Computed values

GaP0.0625Sb0.9375/InAs on InAs(001) by HSE06 with spin–orbit coupling -> conduction band offset E$_c$(second layer) − E$_c$(first layer) -0.829 eV, valence band offset E$_v$(first layer) − E$_v$(second layer) 0.549 eV, calculated band gap of the first layer 0.579 eV, calculated band gap of the second layer 0.300 eV
NaTa0.25Nb0.75O3/SrTiO3 on NaTa0.25Nb0.75O3(001) by a dielectric-dependent hybrid with spin–orbit coupling (remark: this method failed a lab check: barrier for electrons) -> conduction band offset E$_c$(second layer) − E$_c$(first layer) 0.289 eV